compound; space group; method; result
Zn4O(AsO4)2; P21/c; r²SCAN; "shear modulus μ 40.3 GPa; Young's modulus (Y) 107 GPa; transverse contraction ratio 0.33; density 5.15 g/cm³; K 104 GPa; universal anisotropy index A^U 0.37"
In2Ti6Si2O(PO4)12; R-3; r²SCAN; "shear modulus μ 49 GPa; Young's modulus (Y) 123 GPa"
ScMg2CBi; P4/mmm; r²SCAN; "shear modulus μ 68.2 GPa; Young's modulus (Y) 161 GPa; transverse contraction ratio 0.18; density 5.71 g/cm³; K 83.7 GPa; universal anisotropy index A^U 0.08"
NiRhCuIn intermetallic; F-43m; r²SCAN; "shear modulus μ 53.3 GPa; Young's modulus (Y) 145 GPa; transverse contraction ratio 0.36; density 10.2 g/cm³; K 174 GPa; universal anisotropy index A^U 2.5"
ZrFe6Ga6 intermetallic; Immm; r²SCAN; "shear modulus μ 77.8 GPa; Young's modulus (Y) 196 GPa; transverse contraction ratio 0.26; density 7.75 g/cm³; K 137 GPa; universal anisotropy index A^U 0.36"
HfTi3N4; Cmmm; r²SCAN; "shear modulus μ 189 GPa; Young's modulus (Y) 464 GPa"
ScGeSe3; R-3; r²SCAN+rVV10; "shear modulus μ 20 GPa; Young's modulus (Y) 50 GPa"
BaSiS3; C2/c; r²SCAN+rVV10; "shear modulus μ 15.7 GPa; Young's modulus (Y) 40.9 GPa; transverse contraction ratio 0.30; density 2.98 g/cm³; K 33.0 GPa; universal anisotropy index A^U 0.52"
NbPdCu4 intermetallic; F-43m; r²SCAN; "shear modulus μ 85.8 GPa; Young's modulus (Y) 224 GPa; transverse contraction ratio 0.30; density 9.73 g/cm³; K 190 GPa; universal anisotropy index A^U 0.01"
Nb2MnCo3; P63/mmc; r²SCAN; shear modulus μ 72 GPa
TiTa2Mo3 intermetallic; P4/mmm; r²SCAN; "shear modulus μ 44.5 GPa; Young's modulus (Y) 125 GPa; transverse contraction ratio 0.40; density 11.8 g/cm³; K 216 GPa; universal anisotropy index A^U 0.93"
YSb3O9; P21/m; r²SCAN; "shear modulus μ 91 GPa; Young's modulus (Y) 229 GPa"
YBiO2S; P3m1; r²SCAN; "shear modulus μ 54.6 GPa; Young's modulus (Y) 141 GPa; transverse contraction ratio 0.29; density 6.88 g/cm³; K 114 GPa; universal anisotropy index A^U 0.15"
MgBeS2 (magnesium beryllium sulfide); Cm; r²SCAN; "shear modulus μ 35.0 GPa; Young's modulus (Y) 90.8 GPa; transverse contraction ratio 0.30; density 2.22 g/cm³; K 74.7 GPa; universal anisotropy index A^U 0.77"
Na3CoO3 (sodium cobalt oxide); P-1; r²SCAN; "shear modulus μ 29 GPa; Young's modulus (Y) 73 GPa"
GaPb2Sb (gallium lead antimonide); I-42d; r²SCAN+rVV10; "shear modulus μ 17 GPa; Young's modulus (Y) 44 GPa"
Ca3Mg2Al4; C2/m; r²SCAN; "shear modulus μ 35.0 GPa; Young's modulus (Y) 82.6 GPa; transverse contraction ratio 0.18; density 2.11 g/cm³; K 41.4 GPa; universal anisotropy index A^U 0.37"
BaCuIn3; I4mm; r²SCAN; "shear modulus μ 28.5 GPa; Young's modulus (Y) 71.7 GPa; transverse contraction ratio 0.26; density 6.86 g/cm³; K 49.3 GPa; universal anisotropy index A^U 0.49"
Ti2TcFe intermetallic; P4/mmm; r²SCAN; "shear modulus μ 64 GPa; Young's modulus (Y) 170 GPa"
Zr2TaGe2 (zirconium tantalum germanide); P4/mbm; r²SCAN; "shear modulus μ 101 GPa; Young's modulus (Y) 248 GPa; transverse contraction ratio 0.23; density 9.20 g/cm³; K 155 GPa; universal anisotropy index A^U 0.15"
La2Zn intermetallic; I4/mmm; r²SCAN; "shear modulus μ 23.5 GPa; Young's modulus (Y) 57.9 GPa; transverse contraction ratio 0.23; density 6.26 g/cm³; K 35.9 GPa; universal anisotropy index A^U 0.43"
Ti3CSb; Cmcm; r²SCAN; "shear modulus μ 74 GPa; Young's modulus (Y) 190 GPa"
Sc2VB4N; R-3m; r²SCAN; "shear modulus μ 216 GPa; Young's modulus (Y) 493 GPa"
MoO2F; I4/m; r²SCAN+U; "shear modulus μ 43 GPa; Young's modulus (Y) 103 GPa"